Simulation summary

[MACE-MPA-0 (machine-learned potential)] Pd5Sn (R32): unit cell volume (hexagonal axes) = 291.7 Å³, number of atoms in the cell = 18
[vdW-DF-cx] Bi2Al2Te5 (P-3m1): unit cell volume (9 atoms) = 262.1 Å³, volume per atom = 29.12 Å³
[r2SCAN meta-GGA] CoAgAl6 (P-6m2): unit cell volume (Z = 1) = 124.6 Å³
[DFT (PBEsol)] Cs2MgGeTe4 (I-42m): unit cell volume = 587.4 Å³, number of formula units Z = 2
[DFT (PBEsol)] PdAu6Al (Fmmm): unit cell volume (Z = 4) = 523.1 Å³
[r2SCAN meta-GGA] Cd4SnAs2Se3 (I-4m2): unit cell volume = 573.0 Å³, number of formula units Z = 2, volume per atom = 28.65 Å³
[DFT (PBEsol)] NaO3 (Imm2): unit cell volume (Z = 2) = 101.9 Å³, volume per atom = 12.74 Å³
[MACE-MPA-0 (machine-learned potential)] WGeO4 (P4/mmm): unit cell volume (6 atoms) = 60.68 Å³
[vdW-DF2] CaPdGaGe (R3m): unit cell volume (hexagonal axes, 12 atoms) = 277.2 Å³, volume per atom = 23.10 Å³
[r2SCAN meta-GGA] Ga2AlP3 (Cmc2_1): unit cell volume (Z = 4) = 488.9 Å³
[HSEsol] Cr5Ge3 (I4/mcm): unit cell volume (32 atoms) = 483.2 Å³, volume per atom = 15.10 Å³
[PET-MAD-S 1.6 (machine-learned potential)] ordered Cs0.5Na0.5LiSe (P4mm): unit cell volume (6 atoms) = 159.3 Å³
[PET-OMat-S (machine-learned potential)] W6Ge2P (P-62m): unit cell volume = 136.0 Å³, number of formula units Z = 1
[r2SCAN meta-GGA] TiNb4C4 (I4/m): unit cell volume (18 atoms) = 220.9 Å³
[vdW-DF-cx] Sr2Pd3Ge (R-3m): unit cell volume (hexagonal axes) = 359.3 Å³, number of atoms in the cell = 18
[r2SCAN meta-GGA] Gd4Co3Al5 (R-3m): unit cell volume (hexagonal axes) = 672.1 Å³, number of atoms in the cell = 36
[vdW-DF2] C22H12S4 (P-1): unit cell volume = 873.1 Å³, number of atoms in the cell = 76
[r2SCAN meta-GGA] In5Ga2P5As2 (R3m): unit cell volume (hexagonal axes) = 1046 Å³, number of atoms in the cell = 42
[r2SCAN meta-GGA] BaZn2SiGeO7 (P2_1/m): unit cell volume = 350.7 Å³, number of atoms in the cell = 24, volume per atom = 14.61 Å³
[DFT-LDA] ScAgPb (F-43m): unit cell volume (Z = 4) = 267.4 Å³, volume per atom = 22.28 Å³
[r2SCAN meta-GGA] Mg4SnS3Te2 (Cm): unit cell volume = 445.3 Å³, number of formula units Z = 2
[DFT (PBEsol)] MgZr2In (Cmmm): unit cell volume = 169.0 Å³, number of atoms in the cell = 8
[r2SCANh+SOC] CuHg2AlTe4 (I-42m): unit cell volume (Z = 2) = 493.5 Å³
[r2SCAN+rVV10] BaVN2 (Cmce): unit cell volume (Z = 8) = 522.6 Å³, volume per atom = 16.33 Å³
[DFT (PBEsol)] chalcopyrite CuGaSe2: unit cell volume = 344.4 Å³, number of atoms in the cell = 16
[DFT (PBEsol)] Ba3GaO (Pm-3m): unit cell volume = 152.9 Å³, number of formula units Z = 1
[revPBE+D3(BJ)] Rb2PbSnBr6 (P4/mmm): unit cell volume = 405.8 Å³, number of formula units Z = 1, volume per atom = 40.58 Å³
[PET-OMAD-S (machine-learned potential)] Ga7AlP8 (R3m): unit cell volume (hexagonal axes) = 967.3 Å³, number of formula units Z = 3
[SevenNet-l3i5 (machine-learned potential)] ZrSiSe4 (I4_1/a): unit cell volume = 549.9 Å³, number of formula units Z = 4, volume per atom = 22.91 Å³
[r2SCAN meta-GGA] TaNbZn (Cmmm): unit cell volume (Z = 4) = 199.6 Å³, volume per atom = 16.63 Å³
[DFT (PBEsol)] SnSi5 (I-4m2): unit cell volume = 265.2 Å³, number of atoms in the cell = 12
[vdW-DF2] iodargyrite (AgI): unit cell volume (4 atoms) = 160.8 Å³, volume per atom = 40.19 Å³